PET-OMAD-S (machine-learned potential) predicts that Pt has a linear CTE α_avg (300 K) of 9.472 ×10⁻⁶ K⁻¹, a Grüneisen parameter at 300 K of 2.799, a heat capacity at constant pressure (300 K) of 24.74 J/(mol K) and a standard entropy at 298.15 K of 40.31 J/(mol K). As measured, it has a linear thermal expansion coefficient of 9 10⁻⁶/K (face-centered cubic), a Grüneisen parameter of 2.54 (fcc, 298 K, from expansion, compressibility and heat capacity), a heat capacity of 26.1 J/(mol K) (fcc, 293 K) and a standard entropy of 10 cal/(mol K) (fcc).